DFT results

Q: What does r2SCAN give for WNF (P-62m)?
A: The conventional cell volume is 119.9 Å³, the number of atoms in the cell is 9 and the volume per atom is 13.32 Å³.

Q: What does r2SCAN give for Ho4Tl5 (P63/mcm)?
A: The conventional cell volume is 480.6 Å³ and the number of formula units Z is 2.

Q: What does r2SCAN give for V2GaSn2 (Cmce)?
A: The conventional cell volume (40 atoms) is 713.2 Å³.

Q: What does SevenNet-0 (machine-learned potential) give for Ti2NF2I (Pmmm)?
A: The conventional cell volume (Z = 1) is 94.60 Å³.

Task: estimate the r2SCAN result for AgCrP2S6 (P-31c).
Answer: conventional cell volume 428.0 Å³ and number of formula units Z 2

Task: estimate the MACE-MPA-0 (machine-learned potential) result for Sr2NiCuAs2 (P-6m2).
Answer: conventional cell volume 133.4 Å³ and number of atoms in the cell 6

Q: What does r2SCAN+U give for CaCoO2 (I-42d)?
A: The conventional cell volume (Z = 4) is 206.2 Å³ and the volume per atom is 12.89 Å³.

Task: estimate the r2SCAN+rVV10 result for K3Ce3HfSe8 (R-3m).
Answer: conventional cell volume (hexagonal axes) 1434 Å³ and number of formula units Z 3

Q: What does r2SCAN give for V2Pd2Pt (Cmmm)?
A: The conventional cell volume is 147.0 Å³ and the number of formula units Z is 2.

Q: What does LDA give for SrPbSSe (P4/mmm)?
A: The conventional cell volume is 107.2 Å³ and the number of formula units Z is 1.

Task: estimate the r2SCAN result for CaMgCd2O4 (Cmmm).
Answer: conventional cell volume (16 atoms) 197.2 Å³

Task: estimate the r2SCAN+rVV10 result for RaSr3Ti4O12 (Im-3m).
Answer: conventional cell volume 486.8 Å³ and number of formula units Z 2

Q: What does r2SCAN+rVV10 give for HfNb2Cd (Cmm2)?
A: The conventional cell volume (Z = 2) is 154.2 Å³.

Task: estimate the HSE06 result for Ba2LaBiO6 (C2/m).
Answer: conventional cell volume 337.4 Å³ and number of formula units Z 2

Task: estimate the r2SCAN+D3(BJ) result for Sb2OSTe (C2/m).
Answer: conventional cell volume 496.0 Å³, number of atoms in the cell 20 and volume per atom 24.80 Å³

Task: estimate the r2SCAN+D3(BJ) result for Sc2Te3 (R-3c).
Answer: conventional cell volume (hexagonal axes, Z = 6) 897.4 Å³ and volume per atom 29.91 Å³

Q: What does r2SCAN+D3(BJ) give for LuAlBr5Cl (P1)?
A: The conventional cell volume (8 atoms) is 234.3 Å³.

Q: What does PBEsol give for ZnSO4 (I-4)?
A: The conventional cell volume is 181.9 Å³ and the number of formula units Z is 2.

Task: estimate the r2SCAN result for V2Cr3Si (P-3m1).
Answer: conventional cell volume 76.14 Å³ and number of formula units Z 1

Task: estimate the PBEsol result for β-Ge3N4 (P63/m).
Answer: conventional cell volume 175.8 Å³ and number of atoms in the cell 14

Q: What does HSE06+D3 give for BiSeI (P21/m)?
A: The conventional cell volume is 220.1 Å³ and the number of formula units Z is 2.

Task: estimate the r2SCAN result for Ba3Co10O17 (R-3m).
Answer: conventional cell volume (hexagonal axes, 90 atoms) 999.0 Å³ and volume per atom 11.10 Å³

Q: What does PBEsol give for Ti5Mo4 (P-3m1)?
A: The conventional cell volume (Z = 1) is 140.4 Å³.

Task: estimate the PBEsol result for Lu2NAs (R-3m).
Answer: conventional cell volume (hexagonal axes, Z = 3) 205.1 Å³ and volume per atom 17.09 Å³

Q: What does r2SCAN give for In4C4PH12ClF12 (R3m)?
A: The conventional cell volume (hexagonal axes, 102 atoms) is 1120 Å³.

Task: estimate the r2SCAN result for BaYCuTe3 (Cmcm).
Answer: conventional cell volume 756.7 Å³, number of formula units Z 4 and volume per atom 31.53 Å³

Task: estimate the PET-MAD-S 1.6 (machine-learned potential) result for In3Ga3Sb2As3P (Cm).
Answer: conventional cell volume 648.1 Å³ and number of formula units Z 2

Task: estimate the r2SCAN result for EuGdAl3O7 (P21).
Answer: conventional cell volume 312.2 Å³ and number of atoms in the cell 24

Q: What does LDA give for VTaSi2 (Pmmm)?
A: The conventional cell volume (Z = 1) is 55.42 Å³ and the volume per atom is 13.85 Å³.

Q: What does PBEsol give for MnP-type PdGe (Pnma)?
A: The conventional cell volume is 126.5 Å³ and the number of atoms in the cell is 8.

Task: estimate the PBEsol result for InSb-I.
Answer: conventional cell volume (8 atoms) 277.4 Å³

Task: estimate the r2SCAN+D4 result for GeCl4 (P21/c).
Answer: conventional cell volume (Z = 4) 585.2 Å³